DFT results

According to DFT-r2SCAN, monoclinic Sr2ScF7 (space group P21/c) has a mean atomic volume of 14 Å^3/atom. According to revPBE+D3, perovskite KZnF3 (remark: of the electrons alone, at long wavelengths) has a refractive index (RI) of 1.53 and a double refraction of 0.000. Experimentally, KZnF3 (Pm-3m) has a refractive index of 1.53 (at 589 nm). At the r2SCAN+rVV10 level, orthorhombic BaAu2SnTe4 (space group I222) shows an electric field gradient V_zz at Te of -42.5 ×10²¹ V/m² and an EFG asymmetry parameter η at the Te site of 0.90. At the DFT-r2SCAN level, MgZrNi2Sb2 (space group I-42d) shows an energy spacing of the two uppermost valence bands of 0.13 eV. According to DFT-r2SCAN, tetragonal Ag2RuF6 (space group P4/mnc) has an in-plane (ab) hole effective mass of 16 m0. According to evGW0@PBEsol, K4NiPdS4 (space group C2/m) has a computed direct gap E_g,dir of 2.105 eV. At the DFT-r2SCAN level, a (011)-oriented orthorhombic Nb3B4 surface (space group Immm) (terminated by half a layer of Nb over Nb and B) shows a displacement of surface niobium atoms away from the middle of the slab of -0.21 angstrom. According to DFT-HSE06, AgSnSbS4 (space group Imma) has a computed E_gap of 0.4 eV. At the r2SCAN with HSE06 band edges level, the Al_{Si} defect in chalcopyrite MgSiP2 (at the chemical potential limit most favorable to the defect) (remark: further charges may be stable) shows an energy of formation for net charge +1 with the electron chemical potential at the VBM of 1.78 eV, an energy of formation for net charge 0 with the electron chemical potential at the VBM of 1.51 eV and an energy of formation for net charge -1 with the electron chemical potential at the VBM of 1.75 eV. According to r2SCAN+rVV10, InGeF3 (space group P21) has a mean atomic volume of 18 Å^3/atom. At the DFT-r2SCAN level, hexagonal Lu6Co30P19 (space group P-6) shows a lutetium 5d density of states at the Fermi energy per eV per lutetium atom of 0.25, a lutetium 4f density of states at the Fermi energy per eV per lutetium atom of 0.003, a cobalt 3d density of states at the Fermi energy per eV per cobalt atom of 0.42 and a phosphorus 3p density of states at the Fermi energy per eV per phosphorus atom of 0.12. At the vdW-DF2 level, tetragonal PuPt2Si2 (space group P4/nmm) (+0.5% biaxial strain parallel to (001)) (remark: not the ground state) shows a net spin moment of 1.1 Bohr magnetons per atom. At the r2SCAN+U level, triclinic Ba2CoF6 (space group P-1) (absolute temperature 300 K) shows a phonon thermal conductivity in the a direction inside one 100 nm grain of 1.5 W m-1 K-1, a lattice thermal conductivity along the b axis within a single 100 nm grain of 1.5 W m-1 K-1 and a c-axis κ_ph within one 100 nm crystallite of 0.93 W m-1 K-1. At the DFT-r2SCAN level, Zr5NbN6 (space group C2/m) shows a number of 4d electrons per zirconium atom in filled states of 2.4, a mean energy of the filled zirconium 4d states measured from the Fermi level of -4.54 eV, a number of 4d electrons per niobium atom in filled states of 3.7, a mean energy of the filled niobium 4d states measured from the Fermi level of -3.44 eV, a number of 2p electrons per nitrogen atom in filled states of 4.1 and a mean energy of the filled nitrogen 2p states measured from the Fermi level of -5.48 eV. According to DFT-r2SCAN, orthorhombic Na3BeAlSi2O8 (space group P21212) has a 11 component of the elastic stiffness tensor in Voigt notation of 131 GPa, a 12 component of the elastic stiffness tensor in Voigt notation of 58.7 GPa, a 13 component of the elastic stiffness tensor in Voigt notation of 53.5 GPa, a 22 component of the elastic stiffness tensor in Voigt notation of 130 GPa, a 23 component of the elastic stiffness tensor in Voigt notation of 53.0 GPa and a 33 component of the elastic stiffness tensor in Voigt notation of 130 GPa. According to r2SCAN+U, orthorhombic Ca2BiMnO6 (space group Cmc21) has a m_e* of 13.00 m0. According to DFT-HSE06, tetragonal Pt5InP (space group P4/mmm) has a computed band gap with SOC of 0.00 eV. According to DFT-r2SCAN, tetragonal Mg3NbIr4 (space group P4/mmm) has a formation enthalpy of -0.6 eV per atom. According to Boltzmann equation in r2SCAN+U+rVV10, monoclinic MnV5Cl12 (space group C2/m) has a r2SCAN+U BTE mode-averaged phonon linewidth normalized by frequency at 300 K of 1.10 %. At the rVV10 level, tetragonal NbF4 (space group I4/mmm) (under uniaxial strain of -1% in the [100] direction) shows a frequency of the lowest Γ-point optical mode (negative values denote imaginary frequencies) of 95.22 cm^-1. According to DFT-r2SCAN, tetragonal CeCoGe3 (space group I4mm) has a number of 5d electrons per cerium atom in filled states of 2.3, a mean energy of the filled cerium 5d states measured from the Fermi level of -3.36 eV, a number of 4f electrons per cerium atom in filled states of 1.2, a mean energy of the filled cerium 4f states measured from the Fermi level of -0.49 eV, a number of 3d electrons per cobalt atom in filled states of 8.0 and a mean energy of the filled cobalt 3d states measured from the Fermi level of -1.94 eV. At the DFT-r2SCAN level, tetragonal PrZn2Al2 (space group I4/mmm) shows a ρλ along the worst axis of 23.4 ×10⁻¹⁶ Ω m². At the PBEsol+D3(BJ) level, Ag2In2Sn (space group P4/mbm) (remark: doubtful: it includes the strain energy of another functional's geometry) shows a formation enthalpy of 0.0 eV per atom. According to DFT-r2SCAN, Rb2Ca2Si3O9 (space group Pc) (remark: signs depend on the cell's orientation) has a piezoelectric coefficient d11 of 2.1 pC/N, a piezoelectric coefficient d12 of -0.6 pC/N, a piezoelectric coefficient d13 of 0.5 pC/N, a piezoelectric coefficient d15 of 2.2 pC/N, a piezoelectric coefficient d24 of -10.5 pC/N and a piezoelectric coefficient d26 of 2.6 pC/N.